Computed values

tetragonal FePtSi2 [P4/mmm] by DFT (PBEsol) -> cell volume V 49.85 Å³, number of formula units Z 1
monoclinic CaGa4 [C2/m] by r2SCAN meta-GGA -> unit cell volume (Z = 2) 198.5 Å³
Li2Y3Mn2Te8 [P-3m1] by DFT (PBE) -> unit cell volume 465.9 Å³, number of atoms in the cell 15
orthorhombic PtPS [Pbcn] by r2SCAN+rVV10 -> unit-cell volume (Z = 8) 445.2 Å³